First-principles data

Crystal, Symmetry, Case, Method, Remark, Result
Y5InSe4, #87, -, r²SCAN+rVV10, -, shear modulus 44.4 GPa; Young's modulus 111 GPa; Poisson ratio 0.25; density 5.83 g/cm³; hydrostatic bulk modulus 74.9 GPa; universal anisotropy index 1.4
C32H34Cl4O6W2, P-1, -, r²SCAN+rVV10, -, field gradient Vzz (W) 17.1 ×10²¹ V/m²; field gradient's asymmetry (W) 0.21
La2Al, #62, -, r2SCAN, -, permittivity at 633 nm (ε1) -5.5; permittivity at 633 nm (ε2) 27
Ag3VTe4, #215, -1% biaxial strain in the (110) plane, PBEsol, -, lowest optical phonon at the zone centre (negative if imaginary) 34.82 cm⁻¹
Nd2Ti4O11, #15, -, r2SCAN, -, volume 12 Å³ per atom
RbBiCu2F8, I422, -, r2SCAN, -, net magnetic moment 0.0 μB per atom
NbV3O8, #8, at 600 K, r²SCAN+U, -, frequency below which heat is carried in 100 nm grains (50%) 84 cm-1; frequency below which heat is carried in 100 nm grains (90%) 323 cm-1
Cm5PS4, #166, -, HSE06, -, theoretical band gap 0.0 eV
NbCo9Al2, #123, -, r2SCAN, -, states at the Fermi level 0.61 per eV per atom
Fe3Ni6Zn, #11, -, r2SCAN, -, states at the Fermi level 0.59 per eV per atom
Ni5CuB2, #71, -, r2SCAN, -, mean Bader charge (Ni) 0.06 e; mean Bader charge (Cu) 0.02 e; mean Bader charge (B) -0.16 e
VCo4Be3, #229, -, r2SCAN, -, theoretical band gap 0.0 eV
NaAcRuH6, #156, -, r2SCAN, -, mean electron effective mass 0.72 electron masses
Na2LuMoO4(PO4), Ibca, Mo on Lu's site, r²SCAN with HSE06 band edges, -, zero phonon line (electron capture at charge +2) 3.32 eV; relaxation energy (electron capture at charge +2) 1.40 eV; mean phonon energy (electron capture at charge +2) 71 meV; lower bound on the Huang Rhys factor (electron capture at charge +2) 19.7; classical barrier to nonradiative capture (electron capture at charge +2) 0.66 eV; emission peak if radiative (electron capture at charge +2) 1.92 eV
Sc7InN8, #47, "neutral In_Sc defect (site 1 of 4), 32-atom cell, from the pure elements", r2SCAN, -, formation energy 4.8 eV
CdMn2SSe2, #44, -, r2SCAN, not the ground state, formation energy -0.9 eV per atom
RbNpVO6, #5, -, r²SCAN+U, -, energy above hull 0.0 meV/atom; density 4.61 g/cm³
CdCoSnO4, #74, -, r²SCAN+U, -, largest spin moment within a sphere 2.62 μB; best other order less best altermagnet -3.5 meV per magnetic atom
Ba3Zn6Si4TeO20, C2/m, electrons, r²SCAN+SOC, -, highest power factor over relaxation time (300 K) 2.7 ×10¹⁰ W/(m K² s); highest power factor over relaxation time (600 K) 7.2 ×10¹⁰ W/(m K² s); highest power factor over relaxation time (900 K) 12 ×10¹⁰ W/(m K² s)
1:2 ordered perovskite Ba3MgNb2O9, -, at 300 K, r2SCAN, -, frequency below which heat is carried in 100 nm grains (50%) 87 cm-1; frequency below which heat is carried in 100 nm grains (90%) 320 cm-1
cubic CsFeO2, -, -, HSE06, -, formation energy -1.7 eV per atom
Ta3In2Te6, R32, on the lattice of Ta3In2Se6, r2SCAN, -, theoretical band gap 0.0 eV
CsAgZrS3, #63, -, r²SCAN+rVV10, -, shear modulus 27 GPa; Young's modulus 66 GPa
MgPb3S2Se2, R-3m, -, PBEsol, doubtful: the gap is so narrow that the bands may be inverted, mean electron effective mass 0.24 electron masses
YbI2, #62, -, CHGNet 0.3.0 (machine-learned potential), -, bulk modulus 13 GPa
FeIn3, P42/mnm, -, PBEsol, -, theoretical band gap 0.2 eV
CeMn2Si2C, #123, -, r2SCAN, -, net magnetic moment 0.0 μB per atom
In5PAs4, #44, "(100) slab, 8.5 Å film", r2SCAN, -, surface ionization energy 5.2 eV
C11H12O2S2, #4, -, HSE06, -, theoretical band gap 3.7 eV
HfTi3Mo2Pt2, #107, +1.2% biaxial strain in the (110) plane, r2SCAN, -, lowest optical phonon at the zone centre (negative if imaginary) 66.08 cm⁻¹
RbMnPO4, #4, -, r²SCAN+U, -, elastic constant (C44) 21.4 GPa; elastic constant (C55) 14.6 GPa; elastic constant (C66) 15.7 GPa; elastic constant (C15) 2.7 GPa; elastic constant (C25) -4.6 GPa; elastic constant (C35) 2.2 GPa
LiYb2Cl5, C2/c, -, r²SCAN+rVV10, -, shear modulus 20 GPa; Young's modulus 52 GPa